DFT results

Ta6Fe5Co [Immm] by r²SCAN+SOC -> MAE per unit volume 0.097 MJ/m³, magnetocrystalline energy 0.017 meV per magnetic atom, spin magnetization 0.45 T
Ni2GeSe3 [Imm2] by r²SCAN+SOC -> MAE per unit volume 0.045 MJ/m³
NbVO4 [C2/m, No. 12] by r²SCAN+SOC -> MAE per unit volume 0.068 MJ/m³, magnetocrystalline energy 0.033 meV per magnetic atom
Al2CrS4 [P-1] by r²SCAN+SOC -> MAE per unit volume 0.41 MJ/m³, magnetocrystalline energy 0.32 meV per magnetic atom
SrFeIrAs2 [I-4m2, No. 119] by r²SCAN+SOC -> MAE per unit volume 13.7 MJ/m³, magnetocrystalline energy 8.5 meV per magnetic atom
LaCr4Al8 [I4/mmm, No. 139] by r²SCAN+SOC -> MAE per unit volume -0.33 MJ/m³, magnetocrystalline energy -0.11 meV per magnetic atom
TaV2Sb [Ama2, No. 40] by r²SCAN+SOC -> MAE per unit volume 0.044 MJ/m³, magnetocrystalline energy 0.018 meV per magnetic atom
Na2CrZrSe4 [P2/m, No. 10] by r²SCAN+SOC -> MAE per unit volume 0.034 MJ/m³, magnetocrystalline energy 0.038 meV per magnetic atom, μ₀H_a 0.33 T, κ (magnetic hardness) 0.80, theoretical maximum energy product 13 kJ/m³, spin magnetization 0.26 T